DFT results

PBE gives Ru2RhAl3 in P-3m1 a formation energy referenced to the Pm-3m phases of RuAl and RhAl of -27.50 meV/atom.